First-principles data

| Compound | Symmetry | Case | Functional | Remark | Result |
|---|---|---|---|---|---|
| Ba$_{8}$Sr$_{7}$Ca$_{8}$EuMo$_{8}$O$_{48}$ | No. 1 | - | HSEsol | - | formation energy per atom -2.80 eV atom⁻¹ |
| cubic perovskite cesium germanium bromide | - | Br-site vacancy (VBr), at the chemical potentials of the host's decomposition phases | r2SCAN+rVV10 with HSE06 band edges | By its imaginary polar vibration the perfect crystal would distort at 0 K, and these numbers are for the undistorted form | ΔE$_{f}$(q = +1) with the Fermi energy at the VBM 0.68 eV; ΔE$_{f}$(q = 0) with the Fermi energy at the VBM 1.50 eV; ΔE$_{f}$(q = -1) with the Fermi energy at the VBM 1.78 eV |
| Ti$_{3}$MnCo$_{2}$ | No. 123 | - | r²SCAN | - | Ti–Mn nearest-neighbor distance 2.54 angstrom; Ti–Co nearest-neighbor distance 2.56 angstrom |
| Hf$_{3}$ZrO$_{8}$ | No. 115 | - | GLLB-SC | doubtful | orientationally averaged effective hole mass (harmonic average) 1.665 m_e |
| dihafnium nitride | No. 141 | - | HSE | doubtful: it includes the strain energy of another functional's geometry | formation energy per atom -1.25 eV atom⁻¹ |
| KBe$_{2}$PuCl$_{8}$ | No. 148 | - | r2SCAN+rVV10 | - | calculated band-gap energy 1.02 eV |
| Pm-3m NdZn(100) on R-3m BaTiF6(10-10) | - | - | r2SCAN+rVV10 | - | shortest interatomic distance across the interface 2.36 angstrom; interface dipole (ID) -1.32 eV |
| Ta3W13 | Amm2 | -2% uniaxial strain along [010] | PET-MAD-S 1.6 (machine-learned potential) | - | strain energy E$_{s}$ 5.889 meV atom⁻¹; σ (uniaxial, tension positive) -5.870 GPa |
| AuH3SBr3 | Pc | - | r2SCAN+rVV10 | - | formation energy per atom -0.23 eV atom⁻¹ |
| MgPtSi | No. 62 | - | r²SCAN | - | vib. free energy (50 K) 37 meV atom⁻¹; vib. free energy (100 K) 34 meV atom⁻¹; vib. free energy (200 K) 16 meV atom⁻¹; vib. free energy (298 K) -11 meV atom⁻¹; vib. free energy (600 K) -137 meV atom⁻¹; vib. free energy (1000 K) -362 meV atom⁻¹ |
| ZrGeTe$_{4}$ | No. 36 | electrons in the conduction band | HSE06 + SOC | - | S (900 K, doping 1e+18 cm⁻³) -181 μV K⁻¹; S (900 K, doping 1e+19 cm⁻³) -407 μV K⁻¹; S (900 K, doping 1e+20 cm⁻³) -243 μV K⁻¹; S (900 K, doping 1e+21 cm⁻³) -86 μV K⁻¹ |
| ZrVGe | I4/mmm | - | r²SCAN | - | volume 17.1 Å^3/atom |